InSe₃ [#1], O replacing Se, 1a site, fractional coordinates 0.56, 0.9, 0.86, growth limit where the defect forms most readily by r²SCAN+rVV10 with HSE06 band edges (remark: further charges may be stable) → formation energy (charge +1, Fermi level at VBM) 0.88 eV, formation energy (charge 0, Fermi level at VBM) 1.03 eV, formation energy (charge -2, Fermi level at VBM) 2.83 eV
Pb₂(BO₃)Br [#150] by DFT-r2SCAN → heat of formation -1.79 eV/atom
Tl₄PbI₆ [#55] by r²SCAN+rVV10 → average on-site force constant of Tl 21 N/m, average on-site force constant of Pb 52 N/m, average on-site force constant of I 33 N/m
L21 Ni₂ZnGe, Ge and Zn on each other's sites, charge: 0 by DFT-r2SCAN → formation energy of a close antisite pair 0.18 eV
Y₂Cu₂Ge₃ [#63] by DFT-r2SCAN → heat of formation -0.68 eV/atom
InB₄NAs₄ [#160], (101̄0)-plane biaxial strain: +2.4% by DFT-r2SCAN → lowest zone-center optical phonon frequency (negative if imaginary) 67.22 1/cm
RbCrSnCl₆ [#149] by r²SCAN+U+rVV10 → 5p-projected electron count per Sn site in the occupied bands 1.3, 3p-projected electron count per Cl site in the occupied bands 5.5, barycentre of the filled part of the Cl 3p band referenced to the valence band edge E_v -2.68 eV
Zn₂Al₂Se₅ [#4], As replacing Se by the study of a defect (r²SCAN, along one configuration coordinate) → room-temperature linewidth of the acceptor emission band 0.37 eV, total Huang-Rhys (HR) factor of the defect centre 17.3
strontium nitrate [#205], F replacing O, μ_i fixed by the host's decomposition phases by r²SCAN with HSE06 band edges → formation energy (charge +1, Fermi level at VBM) 1.31 eV, formation energy (charge 0, Fermi level at VBM) 2.44 eV, formation energy (charge -1, Fermi level at VBM) 6.06 eV
K4GeO4 [P21/c] by DFT-r2SCAN → bulk modulus K 37 GPa
Pd6In2Bi [P-62m] by DFT-r2SCAN → average imaginary part of the interband relative permittivity (800–2500 nm) 38
VCr₃Rh₄ [#139] by DFT-r2SCAN → bulk modulus K 192 GPa
AlCr₂VS₆ [#146] by r²SCAN+SOC → net spin magnetization 0.54 T
Pm-3m ScPt(111) on P63/mmc InSe(0001) by r²SCAN+rVV10 with HSE06 band edges (remark: this method failed a lab check: a barrier's change between two metals on one substrate) → Schottky barrier height for electrons 0.57 eV, Schottky barrier height for holes 0.56 eV
perovskite potassium cobalt fluoride by PBE0 → Co spin moment 2.65 μB [measured: ordered moment = 3.3 μB (perovskite, for Co)]
ThB₂C(011̄2) surface [#166] by DFT-r2SCAN → work function Φ 3.07 eV
Ba₃InAl₂O₈ [#12] by DFT-r2SCAN → 5p-projected electron count per Ba site in the occupied bands 5.9, barycentre of the filled part of the Ba 5p band referenced to the valence band edge E_v -10.37 eV, 5s-projected electron count per In site in the occupied bands 0.5, barycentre of the filled part of the In 5s band referenced to the valence band edge E_v -5.20 eV, 5p-projected electron count per In site in the occupied bands 0.8, barycentre of the filled part of the In 5p band referenced to the valence band edge E_v -3.14 eV
NiPtSn₂ [#164] by DFT-r2SCAN → bare Drude plasma energy 7.11 eV, smallest principal value of unscreened ħω_p 5.26 eV, energy of the lowest plasmon mode 15.28 eV, plasmonic figure of merit −ε′/ε″ at 633 nm 0.38, fraction of incident sunlight absorbed by an opaque specimen 35 %, luminous transmittance of a 10 nm thick film 32 %
Ba₇Ti₂Nb₄O₂₁ [#166], calculated at 300 K by DFT-r2SCAN → median mean free path Λ of thermal energy carriers 28 nm, median speed of heat-carrying phonons 2.7 km/s, median relaxation time of heat-carrying phonons 8.0 ps
Ni₄RhPt₅ [#123] by DFT-r2SCAN → real part of the dielectric function at 633 nm -17, imaginary permittivity ε″ at 633 nm 24
SrRuTeO₆ [#149], uniaxial strain ∥ [0001]: -2.4%, transverse dimensions constant by DFT-PBEsol → maximum local spin moment 1.227 μB, strain energy 2.760 meV per atom, tension-positive uniaxial stress -2.646 GPa
Mn₂O₃F [#38] by r²SCAN+U → modulus of elasticity in shear 72.5 GPa, modulus of elasticity 186 GPa, lateral contraction ratio ν 0.28, crystal density 4.71 g/cc, bulk modulus B 113 GPa, universal elastic anisotropy index 4.0
ZnPtTeO₆ [#102] by DFT-r2SCAN → average Zn vibrational frequency ω_av 195 1/cm, average Pt vibrational frequency ω_av 203 1/cm, average Te vibrational frequency ω_av 249 1/cm, average O vibrational frequency ω_av 477 1/cm
TiCr₂Mn [#216] by DFT-PBEsol → lowest zone-center optical phonon frequency (negative if imaginary) 267.7 1/cm
CdIn₂GeN₄ [#82] by DFT-r2SCAN → crystal density 6.82 g/cc, signed distance to the hull of all other phases (positive above) 44 meV per atom, atomization energy per atom 3.67 eV/atom
Y₃Rh₈Sn [#160] by DFT-r2SCAN → crystal density 9.65 g/cc
MoSe [R-3m] by r²SCAN+rVV10 → magnetic moment 0.00 μ_B/atom
anatase titanium dioxide, uniaxial strain ∥ [110]: +1.5%, transverse dimensions constant by GFN1-xTB (tight binding) → calculated minimum vertical band gap 1.756 eV [measured: unstrained TiO2 (anatase, I41/amd): smallest direct gap = 3.5 eV]
CuGe4S2Se3 [R3m] by DFT-HSE06 → calculated energy gap 0.00 eV
Zn₆TeS₅ [#157] by PET-OMat-S+D3(BJ) (machine-learned potential) → atomic volume 20.8 Å³ per atom
UCo₂ [#227] by PBEsol+SOC (remark: doubtful) → DOS near E_F (about ±0.2 eV) 2.039 states/eV per atom, maximum local spin moment 0.001 μB
Pd₂Au₂Cu(110) surface [#12], thickness t = 10.6 Å by DFT-HSE06 → work function Φ 4.88 eV